| formula | space group | theory | electronic DOS in a window of about ±0.2 eV centered on the Fermi energy [states/eV per atom] | spin polarization ratio near the Fermi energy [%] | isotropic shear modulus μ (Hill approximation) [GPa] | modulus of elasticity (Hill average) [GPa] | second-order elastic constant C11 [GPa] | second-order elastic constant C12 [GPa] |
|---|---|---|---|---|---|---|---|---|
| Mn5Au | P-62m | GGA-PBEsol | 1.208 | -4.86 | 123.2 | 319.4 | 412.2 | 211.9 |